Calculated properties

Within GGA-PBEsol, Cu3Ni12Co8B6 in Fm-3m is found to have a largest atomic moment of 0.86 μB, a magnetisation of 0.39 T, a size of the spin polarisation at Fermi level of 55 % and a lead of parallel spins over the best other order of 19 meV per magnetic atom.
Within r²SCAN+U, Mg2Mn3O8 in R-3m is found to have a largest atomic moment of 2.64 μB, a magnetisation of 0.79 T and a lead of parallel spins over the best other order of 1 meV per magnetic atom.
Ni2TeO6 in P312 was studied in r2SCAN meta-GGA, where its largest atomic moment equals 1.60 μB, its magnetisation equals 0.00 T and its lead of parallel spins over the best other order equals -7 meV per magnetic atom.
FeSc3C4 in Immm was studied in GGA-PBE, where its largest atomic moment equals 0.74 μB, its magnetisation equals 0.00 T, its size of the spin polarisation at Fermi level equals 0.0 % and its lead of parallel spins over the best other order equals -8 meV per magnetic atom.
Within r2SCAN meta-GGA, Mn4FeB2P in I4/mcm is found to have a largest atomic moment of 2.45 μB, a magnetisation of 1.69 T, a size of the spin polarisation at Fermi level of 39 % and a lead of parallel spins over the best other order of 34 meV per magnetic atom.
Within r2SCAN meta-GGA, Fe2Co5Li3Se10 in P-4m2 is found to have a largest atomic moment of 3.52 μB, a magnetisation of 0.00 T, a size of the spin polarisation at Fermi level of 0.0 % and a lead of parallel spins over the best other order of -229 meV per magnetic atom.
Within GGA-PBE, Co3ScB in Pm-3m is found to have a largest atomic moment of 0.43 μB, a magnetisation of 0.20 T, a size of the spin polarisation at Fermi level of 90 % and a lead of parallel spins over the best other order of 20 meV per magnetic atom.
Within r2SCAN meta-GGA, BeFeMn3B3 in Pm is found to have a largest atomic moment of 2.32 μB, a size of the spin polarisation at Fermi level of 20 % and a lead of parallel spins over the best other order of 104.5 meV per magnetic atom.
Within r²SCAN+U, CoSrF6 in R-3m is found to have a largest atomic moment of 0.89 μB, a magnetisation of 0.00 T and a lead of parallel spins over the best other order of -1 meV per magnetic atom.
Within r2SCAN meta-GGA, BaPa2VN5 in Immm is found to have a largest atomic moment of 1.01 μB, a magnetisation of 0.00 T and a lead of parallel spins over the best other order of -48 meV per magnetic atom.
Within r2SCAN meta-GGA, Gd2Mo3O12 in Pba2 (remark: the magnetic order is undecided) is found to have a largest atomic moment of 6.86 μB, a magnetisation of 0.00 T and a lead of parallel spins over the best other order of 0.0 meV per magnetic atom.
V9Mn2K2O17 in P1 was studied in r²SCANh, where its largest atomic moment equals 3.99 μB, its magnetisation equals 0.22 T and its lead of parallel spins over the best other order equals -20 meV per magnetic atom.
PuTh2O6 in P-3m1 was studied in r2SCAN meta-GGA, where its largest atomic moment equals 3.64 μB and its magnetisation equals 0.00 T.
CoMnO4H in Pm was studied in r2SCAN meta-GGA, where its largest atomic moment equals 2.40 μB.
SrYFeO4 in P4/nmm was studied in r²SCAN+U, where its largest atomic moment equals 3.84 μB, its magnetisation equals 0.00 T and its lead of parallel spins over the best other order equals -239 meV per magnetic atom.
Within r²SCAN+U, Rb2InCrF6 in Fm-3m is found to have a largest atomic moment of 2.43 μB, a magnetisation of 0.00 T and a lead of parallel spins over the best other order of -2 meV per magnetic atom.